Simulation summary

| Compound | Space group | Functional | ω_upper/ω_lower of the lowest phonon gap (MLIP, 1 if none) | Zero-point vibrational energy (ZPVE) from a machine-learning interatomic potential [meV/atom] | MLIP vibrational entropy S_vib at 298 K [J/(mol K)] |
|---|---|---|---|---|---|
| cubic Sn5Be4As4 | F-43m | a learned potential, harmonic, on a structure that the potential relaxed and DFT didn't | 2.13 | 37.3 | 489 |